Q: What does r²SCAN give for Au2P7 [C2/m]?
A: The cell volume V is 1413 Å³ and the number of formula units Z is 8.

Task: estimate the r²SCAN result for Ba2CuPd3Zn4 [C222].
Answer: cell volume V 417.1 Å³ and number of formula units Z 2

Q: What does r²SCAN give for LaAlSe2 [Pmn21, orthorhombic]?
A: The cell volume is 196.3 Å³, the number of formula units Z is 2 and the volume per atom is 24.54 Å³.

Task: estimate the HSE result for YSc3Al4Ge4 [Cm].
Answer: volume of the unit cell (Z = 2) 444.7 Å³ and volume per atom 18.53 Å³